DFT results

HSE06 gives tetragonal Ag1 Cu1 Y2 (P4/mmm) a unit cell volume (4 atoms) of 91.51 Å³.

HSE06 predicts that cubic C1 Sc3 Zn1 (Pm-3m) has a unit cell volume of 91.32 Å³ and a number of formula units Z of 1.